Computed values

[r2SCAN+rVV10] CoGeTe3 in R-3, #148, temperature: 300 K: frequency below which phonons contribute 50% of κ_L = 36 1/cm, frequency below which phonons contribute 90% of κ_L = 73 1/cm
[r2SCAN] Ruddlesden–Popper Zr2Ba3O7, temperature: 300 K: frequency below which phonons contribute 50% of κ_L = 82 1/cm, frequency below which phonons contribute 90% of κ_L = 296 1/cm